* Ti4C2AsSe (No. 187): BEEF-vdW cell volume 107.9 Å³, number of atoms in the cell 8
* CaLa2Co9 (R-3m): DFT (r2SCAN) cell volume (hexagonal axes) 557.6 Å³, number of formula units Z 3, volume per atom 15.49 Å³
* delta2-MoN: DFT (PBE) cell volume 40.67 Å³, number of atoms in the cell 4
* RbTl2NbSe4 (No. 121): PET-MAD-S 1.6 (machine-learned potential) cell volume 525.3 Å³, number of formula units Z 2
* SnNBr (No. 129): DFT (PBEsol) cell volume 120.7 Å³, number of atoms in the cell 6
* NbGeSb (No. 129): DFT (r2SCAN) cell volume (Z = 2) 114.8 Å³, volume per atom 19.13 Å³
* Rb3Tl3PbCl8 (No. 166): r2SCAN+rVV10 cell volume (hexagonal axes, Z = 3) 1600 Å³, volume per atom 35.55 Å³
* Tl2Pb2Se3 (No. 12): hybrid DFT (HSE06) cell volume (Z = 2) 455.8 Å³, volume per atom 32.56 Å³
* Si2CGe (No. 31): PET-OMAD-S (machine-learned potential) cell volume (8 atoms) 117.4 Å³
* MoS3 (No. 60): PET-MAD-S 1.6 (machine-learned potential) (remark: doubtful: it relaxed to a cell whose proportions differ from the given one's by over 8%) cell volume (Z = 8) 702.8 Å³, volume per atom 21.96 Å³
* K6InAuS4 (R-3): DFT (PBEsol) cell volume (hexagonal axes, 36 atoms) 1191 Å³
* Ba2Sb (I4/mmm): DFT (PBEsol) cell volume 492.3 Å³, number of atoms in the cell 12, volume per atom 41.02 Å³
* GeSb2Se2Te2 (No. 119): DFT (r2SCAN) cell volume (Z = 2) 411.2 Å³
* TmPtScO5 (C2/c): DFT (r2SCAN) cell volume (64 atoms) 757.1 Å³, volume per atom 11.83 Å³
* Cd2Sn2Sb3P (No. 5): r2SCAN+rVV10 cell volume 509.9 Å³, number of formula units Z 2, volume per atom 31.87 Å³
* InSiS3 (P-31m): hybrid DFT (HSE06) cell volume (10 atoms) 253.5 Å³
* C8H7KO2S (No. 14): r2SCAN+rVV10 cell volume 839.0 Å³, number of formula units Z 4
* IrZn2 (No. 225): DFT (PBEsol) cell volume 196.6 Å³, number of atoms in the cell 12
* MnZn (Pm-3m): DFT (PBEsol) cell volume 25.43 Å³, number of atoms in the cell 2, volume per atom 12.71 Å³
* ScGe2SbTe5 (No. 156): rev-vdW-DF2 cell volume 262.4 Å³, number of formula units Z 1
* BaGdO3 (R-3c): DFT (r2SCAN) cell volume (hexagonal axes) 501.9 Å³, number of atoms in the cell 30
* Ga2Al3BSb2As4 (No. 8): MACE-MPA-0 (machine-learned potential) cell volume (Z = 2) 569.4 Å³
* Zr6C (P-31m): MACE-MPA-0 (machine-learned potential) cell volume 145.9 Å³, number of formula units Z 1, volume per atom 20.84 Å³
* Ga2CO (No. 160): SevenNet-l3i5 (machine-learned potential) cell volume (hexagonal axes) 153.8 Å³, number of formula units Z 3
* B2 HoRh: vdW-DF2 cell volume (Z = 1) 42.60 Å³
* Ta4BC (I422): PET-OMAD-S (machine-learned potential) cell volume 156.1 Å³, number of atoms in the cell 12, volume per atom 13.01 Å³
* BaScAuSe3 (No. 11): DFT (r2SCAN) cell volume (Z = 2) 310.3 Å³, volume per atom 25.85 Å³
* Ba3Bi2TeO9 (No. 165): DFT (r2SCAN) cell volume 495.3 Å³, number of formula units Z 2
* Ca8Ni (Fm-3m): DFT (PBE) cell volume (Z = 4) 1376 Å³, volume per atom 38.22 Å³
* Ta5Mo3 (P4/mmm): HSEsol+SOC cell volume 132.6 Å³, number of formula units Z 1
* Li2SnSiS4 (No. 8): r2SCAN+rVV10 cell volume (16 atoms) 327.7 Å³
* CuFe2IO6 (R3): DFT (PBEsol) cell volume (hexagonal axes, Z = 3) 332.2 Å³